First-principles data

## Ba3Ir4In4 (I-43m)
r²SCAN results
unit cell volume (22 atoms): 569.6 Å³
volume per atom: 25.89 Å³

## K4Mo14N21 (P-6)
r²SCAN results
conventional cell volume (Z = 1): 485.9 Å³

## cubic antiperovskite Ca3GeO (Pm-3m)
GGA-PBEsol results
volume of the unit cell: 102.2 Å³
number of formula units Z: 1
volume per atom: 20.45 Å³

## C4H3N3 (Pc)
r2SCAN+D3(BJ) results
volume of the unit cell: 207.4 Å³
number of formula units Z: 2

## Zr2CoP (P21/m)
GGA-PBEsol results
unit cell volume: 129.3 Å³
number of formula units Z: 2

## ZnSiPSb (Cc)
GGA-PBEsol results
cell volume (Z = 4): 359.2 Å³

## Co4Pd4PtNi4 (I4/m)
PET-OMat-S (machine-learned potential) results
cell volume V: 331.0 Å³
number of atoms in the cell: 26

## RbAu3Se2 (P-3m1)
r²SCAN results
volume of the unit cell: 178.1 Å³
number of atoms in the cell: 6

## Sr2HfNbO6 (P4/mmm)
SevenNet-0 (machine-learned potential) results
unit-cell volume: 139.7 Å³
number of formula units Z: 1
volume per atom: 13.97 Å³

## Li2In (I4/mmm)
PET-MAD-S 1.6 (machine-learned potential) results
unit cell volume: 110.4 Å³
number of atoms in the cell: 6

## PdGaO2 (R-3m)
r²SCAN results
unit cell volume (hexagonal axes, Z = 3): 135.4 Å³

## Sn4S2SeTe (C2/m)
HSE06 results
unit cell volume: 431.4 Å³
number of atoms in the cell: 16
volume per atom: 26.97 Å³

## Y3ZrO (Pm-3m)
r²SCAN results
cell volume V (5 atoms): 113.7 Å³

## Ca2PrRh (Pnma)
r²SCAN results
volume of the conventional unit cell (16 atoms): 484.8 Å³
volume per atom: 30.30 Å³

## Y8Ni2Ru (C2/m)
r²SCAN results
volume of the unit cell (22 atoms): 550.7 Å³

## PbS (P63/m)
GGA-PBE results
cell volume: 615.8 Å³
number of formula units Z: 8

## Cd2TiSe2S2 (Fmm2)
r²SCAN results
volume of the conventional unit cell (Z = 4): 769.5 Å³
volume per atom: 27.48 Å³

## LiCuZnHfS4 (P222)
LDA results
conventional cell volume (8 atoms): 153.9 Å³

## Hf2ZrIrN (Cmcm)
r²SCAN results
cell volume: 330.7 Å³
number of formula units Z: 4

## Al2Ge (I4/mcm)
GGA-PBEsol results
unit cell volume: 217.6 Å³
number of atoms in the cell: 12

## Be3Zn2S5 (R3m)
PET-OMat-S (machine-learned potential) results
cell volume (hexagonal axes, Z = 3): 501.9 Å³
volume per atom: 16.73 Å³

## orthorhombic silicon phosphide (Cmc21)
rev-vdW-DF2 results
unit cell volume: 982.1 Å³
number of formula units Z: 24

## Lu3Pt2NiBi3 (Imm2)
GGA-PBEsol results
cell volume: 409.7 Å³
number of atoms in the cell: 18
volume per atom: 22.76 Å³

## Sc3ZnAl7Ge (I4/mmm)
r²SCAN results
volume of the unit cell: 820.3 Å³
number of formula units Z: 4
volume per atom: 17.09 Å³